Simulation summary

## NiAuIn (space group P63/mmc)
RPBE results
unit cell volume: 108.2 Å³
number of formula units Z: 2

## rubidium gold bromide (Rb₂AuBr) (space group #166)
r2SCAN results
unit cell volume (hexagonal axes): 503.4 Å³
number of atoms in the cell: 12

## Ac₄N₂S₃ (space group #12)
r2SCAN results
unit cell volume: 508.3 Å³
number of formula units Z: 2
volume per atom: 28.24 Å³

## CsCl-type CsI (space group #221)
SevenNet-0 (machine-learned potential) results
unit cell volume: 103.7 Å³
number of atoms in the cell: 2

## Ag₄GeO₄ (space group #137)
r2SCAN results
unit cell volume: 360.9 Å³
number of formula units Z: 2

## rutile-type OsO₂
r2SCAN+rVV10 results
unit cell volume (Z = 2): 63.24 Å³

## Sn₅GeSi₃C₃ (space group #8)
r2SCAN results
unit cell volume (Z = 2): 493.1 Å³
volume per atom: 20.55 Å³

## RbI₂O₅F (space group #7)
r2SCAN+rVV10 results
unit cell volume: 341.3 Å³
number of formula units Z: 2

## PbRbSbCl₆ (space group #149)
r2SCAN results
unit cell volume: 321.6 Å³
number of formula units Z: 1
volume per atom: 35.73 Å³

## Sr12Au6N (space group R-3)
r2SCAN results
unit cell volume (hexagonal axes, Z = 3): 2010 Å³

## MoZn3 (space group Pm-3m)
r2SCAN results
unit cell volume (Z = 1): 55.96 Å³

## NbTiHfCo₆Si₆ (space group #42)
HSE06 results
unit cell volume: 754.6 Å³
number of formula units Z: 4
volume per atom: 12.58 Å³

## GeSi7 (space group P-43m)
GFN1-xTB (tight binding) results
unit cell volume: 178.3 Å³
number of formula units Z: 1

## Y₄N₂S₃ (space group #12)
r2SCAN+rVV10 results
unit cell volume (Z = 2): 378.4 Å³

## Hf₂Zr₂C₃N (space group #166)
SevenNet-l3i5 (machine-learned potential) results
unit cell volume (hexagonal axes, 24 atoms): 304.9 Å³

## Cs3NaCd4Te6 (space group F222)
r2SCAN+rVV10 results
unit cell volume: 2125 Å³
number of atoms in the cell: 56

## LaBiRuAlO6 (space group R3)
TM results
unit cell volume (hexagonal axes): 350.0 Å³
number of atoms in the cell: 30

## ordered Zr₂Ta₀.₅Nb₀.₅Si₂ (space group #83)
SevenNet-l3i5 (machine-learned potential) results
unit cell volume (10 atoms): 178.1 Å³

## bismuth nickel telluride (BiNiTe) (space group #156)
r2SCAN+rVV10 results
unit cell volume: 70.71 Å³
number of atoms in the cell: 3
volume per atom: 23.57 Å³

## NaSiB₆ (space group #64)
r2SCAN results
unit cell volume (Z = 8): 597.8 Å³

## Ru-Ni-Al compound Ru₂NiAl₃ (space group #65)
HISS results
unit cell volume (Z = 2): 150.5 Å³

## Mg-Pd-In compound Mg₃Pd₂In (space group #123)
r2SCAN results
unit cell volume (6 atoms): 107.7 Å³

## Co₆P₇O₂₄ (space group #11)
r2SCAN+U results
unit cell volume: 848.0 Å³
number of atoms in the cell: 74
volume per atom: 11.46 Å³

## Ni-Sn compound NiSn₈ (space group #189)
r2SCAN results
unit cell volume (Z = 1): 230.0 Å³

## zirconium copper aluminum silicide (Zr₃CuAl₃Si₂) (space group #189)
r2SCAN results
unit cell volume: 149.1 Å³
number of atoms in the cell: 9

## ordered Hf₀.₇₅Ti₀.₂₅In₀.₅Al₀.₅ (space group #107)
PET-OMAD-S (machine-learned potential) results
unit cell volume (16 atoms): 304.3 Å³

## niobium titanium carbide (Nb₂TiC₃) (space group #12)
PBEsol results
unit cell volume (Z = 4): 255.8 Å³

## sodium silver zinc fluoride (NaAgZn₂F₆) (space group #15)
r2SCAN results
unit cell volume (Z = 4): 526.4 Å³

## LaAu4InAl2 (space group R-3m)
r2SCAN results
unit cell volume (hexagonal axes, 24 atoms): 499.4 Å³

## beryllium zirconium nitride (BeZrN₂) (space group #14)
PBE results
unit cell volume (Z = 4): 186.4 Å³
volume per atom: 11.65 Å³

## L12 Pt₃Y
PBE results
unit cell volume: 69.86 Å³
number of formula units Z: 1

## magnesium arsenide (Mg₃As₂) (space group #12)
r2SCAN results
unit cell volume (Z = 2): 211.0 Å³
volume per atom: 21.10 Å³